According to hybrid DFT (HSE06), Ba₂CaBiO₅ (barium calcium bismuth oxide) (Cmc2₁) has a calculated energy band gap of 0.0 eV. At the hybrid DFT (HSE06) level, In₁₂Bi₃Sb (indium bismuth antimonide) (P4/mmm) shows a calculated energy band gap of 0.0 eV. At the r2SCAN+rVV10 level, TiSeS (P2/m) shows a calculated energy band gap of 0.0 eV. At the hybrid DFT (HSE06) level, LaThN₂I (P2₁/m) (under 2 GPa pressure) shows a calculated energy band gap of 2.9 eV. At the r2SCAN+rVV10 level, Ba₄Nd₄Cd₄OF (I4̄) (remark: 4f levels left out) shows a calculated energy band gap of 0.0 eV. At the DFT-PBEsol level, HfZr₂VS₈ (hafnium zirconium vanadium sulfide) (C222) shows a calculated energy band gap of 0.0 eV. According to DFT (r2SCAN), intermetallic Ca₃In₂Ga₉ (Immm) has a calculated energy band gap of 0.0 eV. At the AM05 level, intermetallic Ru₃RhSn₈ (P422) (biaxial ε_∥ = -1%, (100) plane) shows a calculated energy band gap of 0.0 eV. At the hybrid DFT (HSE06) level, ZnGa₄P₄S (R3m) (biaxial ε_∥ = +0.5%, (112̄0) plane) shows a calculated energy band gap of 2.3 eV. In experiments on NaH3Se2O6 (P21/c), the optical gap is 4.95 eV (α, single crystal, 293 K, optical absorption edge). According to LAK, NaH₃Se₂O₆ (P2₁/c) has a calculated energy band gap of 4.7 eV. According to hybrid DFT (HSE06), TlDyCl₄ (thallium dysprosium chloride) (C2/c) (remark: 4f levels left out) has a calculated energy band gap of 5.6 eV. According to hybrid DFT (HSE06), a randomly mixed alloy of CuB₀.₇₅Ga₀.₂₅S₂ (I4̄2d) has a calculated energy band gap of 2.9 eV. According to EV93, ordered Sn₀.₁₂₅Ge₀.₁₂₅Si₀.₇₅ (C2) (I4̄ ordering) has a calculated energy band gap of 0.8 eV. According to DFT (r2SCAN), Zr6Ru5Pd (Immm) has a calculated energy band gap of 0.0 eV. According to DFT (LDA), AlWCN (P3m1) has a calculated energy band gap of 0.0 eV. At the AM05 level, MnNi2Al3 (P4/mmm) shows a calculated energy band gap of 0.0 eV. According to B3LYP, CaC₂ (calcium carbide) (I4/mmm) ((001)-plane biaxial strain: +4.5%, cell clamped out of plane) has a calculated energy band gap of 3.5 eV. In experiments on MgSe (zinc blende, F-43m), the band gap is 4.05 eV (300 K). According to DD-RSH-CAM with spin-orbit coupling, wurtzite MgSe has a calculated energy band gap of 4.5 eV. According to DFT (r2SCAN), CaPtAl2 (Cmcm) has a calculated energy band gap of 0.0 eV. According to r2SCAN+U+rVV10, CsTi₂Br₇ (cesium titanium bromide) (P2₁/m) has a calculated energy band gap of 1.9 eV. According to hybrid DFT (HSE06), Na₂PdC₄ (sodium palladium carbide) (C2/m) has a calculated energy band gap of 2.6 eV. Measurements on PbTe (Fm-3m) find a band gap of 0.3 eV (rock-salt). At the GLLB-SC level, rock-salt PbTe (Fm-3m) (on the r2SCAN+rVV10 structure) shows a calculated energy band gap of 1.4 eV. At the r2SCAN+U+rVV10 level, Fe₁₇O₁₈ (iron oxide) (P1̄) shows a calculated energy band gap of 1.3 eV. According to hybrid DFT (HSE06), MgMn₂Te₄ (magnesium manganese telluride) (Fd3̄m) has a calculated energy band gap of 0.0 eV.